DFT results

C11b TaNi2 by DFT-r2SCAN → total spin moment 0.00 μB/formula unit
Lu3GaO6 (Cmc21, #36) by DFT-r2SCAN → total spin moment 0.00 μB/formula unit
NiBeP (F-43m, #216) by DFT-r2SCAN → total spin moment 0.00 μB/formula unit
DyFe4Al8 (I4/mmm, #139) by DFT-r2SCAN (remark: 4f moments left out) → total spin moment 7.02 μB/formula unit